Computed values

lanthanum iron silicide (LaFe3Si) [P4/nmm, no. 129] / PBE / volume of the unit cell 169.7 Å³ / number of atoms in the cell 10 / volume per atom 16.97 Å³
indium scandium nitride (InScN2) [Pmc2_1, no. 26] / LDA / volume of the unit cell 115.7 Å³ / number of formula units Z 2
ScAl3N4 [Pm] / PBE / volume of the unit cell 92.54 Å³ / number of formula units Z 1
NaK3N4I2 [Cm, no. 8] / HSEsol / volume of the unit cell 539.2 Å³ / number of formula units Z 2